PET-OMat-S (machine-learned potential) run on cubic Mn2NiSn (F-43m) (remark: not the ground state) finished: lowest zone-center optical phonon frequency (negative if imaginary) = 161.0 cm^-1
PET-OMat-S (machine-learned potential) run on orthorhombic TiMoGe2Si2 (F222) finished: lowest zone-center optical phonon frequency (negative if imaginary) = 116.3 cm^-1